| Formula | Symmetry | Theory | Permittivity at 633 nm (ε1) | Permittivity at 633 nm (ε2) |
|---|---|---|---|---|
| Fe2NiAl | Immm | r²SCAN | -5.9 | 14 |